Simulation summary

Compound & Symmetry & Method & Remark & Result \\
\hline
NaYF4 (sodium yttrium fluoride) & Pmn2_1, no. 31 & GGA-PBE & - & total spin moment 0.00 μB/formula unit \\
Ta5Nb3 & P4/mmm & r²SCAN & - & magnetic moment per formula unit 0.00 μB \\
AgVF4 & C2/c, no. 15 & PBE+U & another spin order may be lower & magnetic moment per formula unit 2.00 μB \\
GeSb3Se6 & R3 & vdW-DF3-opt2 & - & net moment per formula unit 0.00 μB \\
Pd5Te & P6_322, no. 182 & GGA-PBEsol & - & total magnetic moment 0.00 μB per formula unit \\
MnPd4Ag & C2/m & r²SCAN & - & total magnetic moment 0.00 μB per formula unit \\
MnSe2 (manganese diselenide) & Pnnm, no. 58 & r2SCAN+rVV10 & - & total magnetic moment per formula unit 0.00 μB \\
LaAsTe & Pnma & rev-vdW-DF2 & - & magnetic moment 0.00 μB per formula unit \\
LiFe4AlO8 & C2/m & r2SCAN+U & - & magnetic moment 0.00 μB per formula unit \\
CoI2 & P-3m1 & LDA & other calculations of this phase find no net moment & total magnetization per formula unit 1.01 Bohr magnetons \\
PrMgPt & P-62m, no. 189 & r²SCAN & 4f moments left out & total magnetic moment 0.00 μB/formula unit \\
KSmPdO3 & C2/m, no. 12 & PBEsol+SOC & other calculations of this phase find no net moment & net moment 4.96 μB/formula unit \\
Sr3RuMnO7 & I4mm, no. 107 & r²SCAN & other calculations of this phase find no net moment & total magnetic moment per formula unit 5.70 μB \\
SiVN2F2 & Pm, no. 6 & GGA-PBEsol & another spin order may be lower & magnetic moment per formula unit 1.00 μB \\
gamma-Nb4N3 & I4/mmm, no. 139 & r²SCAN & - & total spin moment per formula unit 0.00 μB \\
YRhGa & Pnma, no. 62 & r²SCAN & - & net moment per formula unit 0.00 μB \\